Calculated properties

Compound	Space group	Theory	Remark	Result
SnCrTi	Pnma, #62	PBE	-	conventional cell volume (12 atoms) 206.8 Å³; volume per atom 17.23 Å³
Co2LaAs2	I4/mmm, #139	PBE	-	conventional cell volume (10 atoms) 175.1 Å³; volume per atom 17.51 Å³
L12 Pt3Fe	Pm-3m	PBE	not the ground state	conventional cell volume (4 atoms) 59.67 Å³; volume per atom 14.92 Å³
VMnF4	P2, #3	r²SCAN+U	-	conventional cell volume (Z = 3) 226.1 Å³; volume per atom 12.56 Å³
Al4PAs3	R3m, #160	GFN1-xTB (tight binding)	-	conventional cell volume (hexagonal axes) 517.5 Å³; number of formula units Z 3
Pb2GeSiS8	C2/m	HSE06	-	conventional cell volume 519.8 Å³; number of formula units Z 2
CdGeZn2O4	P2/m, #10	MACE-MPA-0 (machine-learned potential)	-	conventional cell volume 94.80 Å³; number of formula units Z 1
Ga3ZnNi4	P4/mmm, #123	r2SCAN	-	conventional cell volume (Z = 1) 94.64 Å³
NiCoSi4	P4/mmm, #123	LDA	-	conventional cell volume 74.22 Å³; number of atoms in the cell 6; volume per atom 12.37 Å³
LaMo2Si2N	I4/mmm	HSE06	-	conventional cell volume (12 atoms) 200.5 Å³
PaCl4	I41/amd	MACE-MPA-0 (machine-learned potential)	-	conventional cell volume 553.2 Å³; number of atoms in the cell 20; volume per atom 27.66 Å³
Hg2AgRb3Cl9	P-3m1, #164	r²SCAN+rVV10	-	conventional cell volume 416.7 Å³; number of atoms in the cell 15
β-cristobalite silicon(IV) oxide	I-42d, #122	HSE06	-	conventional cell volume (12 atoms) 184.4 Å³
NiCoRu2Sr4Si4	C2, #5	PBEsol	-	conventional cell volume (Z = 2) 550.4 Å³
AlLiNa2I4	I4/mmm, #139	HISS+SOC	-	conventional cell volume 531.1 Å³; number of atoms in the cell 16
MgLiCsO2	C2/m, #12	r2SCAN	-	conventional cell volume 306.2 Å³; number of atoms in the cell 20
SiOF2	P212121	r²SCAN+rVV10	-	conventional cell volume (16 atoms) 201.1 Å³
Al2Cu3Se6	I-42d, #122	r2SCAN	-	conventional cell volume 978.1 Å³; number of formula units Z 4
CaLaCoNbO6	Pc	HSE06	-	conventional cell volume 247.0 Å³; number of atoms in the cell 20
Au2YMg	Amm2, #38	WC	doubtful: it relaxed to a cell whose proportions differ from the given one's by over 8%	conventional cell volume 167.3 Å³; number of formula units Z 2; volume per atom 20.91 Å³
InAuY2	Fm-3m, #225	r2SCAN	-	conventional cell volume 399.8 Å³; number of formula units Z 4
ZnMgO2	R3m, #160	PBEsol	-	conventional cell volume (hexagonal axes, 24 atoms) 284.3 Å³; volume per atom 11.85 Å³
La2Y2PSbBi2	P2/m, #10	HISS	-	conventional cell volume 250.4 Å³; number of atoms in the cell 8
Sr2AsCl	R-3m, #166	LDA	-	conventional cell volume (hexagonal axes) 346.3 Å³; number of formula units Z 3
ScBeSi2	P4/nmm	PBE	-	conventional cell volume 116.8 Å³; number of atoms in the cell 8; volume per atom 14.60 Å³
GaMnPt2	Fm-3m, #225	PBEsol	-	conventional cell volume (Z = 4) 230.8 Å³; volume per atom 14.43 Å³
wurtzite mercury(II) telluride	-	PBEsol	-	conventional cell volume (4 atoms) 138.6 Å³
Ge	Im-3m	MACE-MPA-0 (machine-learned potential)	-	conventional cell volume (2 atoms) 39.16 Å³
NbHfSr2O6	P4/mmm, #123	r2SCAN	-	conventional cell volume (10 atoms) 135.7 Å³; volume per atom 13.57 Å³
V2ScSr2O9	P2_1/m, #11	r2SCAN	-	conventional cell volume (28 atoms) 389.2 Å³
rock-salt yttrium(III) nitride	-	WC	-	conventional cell volume 114.3 Å³; number of formula units Z 4; volume per atom 14.28 Å³
Ca3Ba3Se5S	Cm, #8	r²SCAN-L	-	conventional cell volume (Z = 2) 725.2 Å³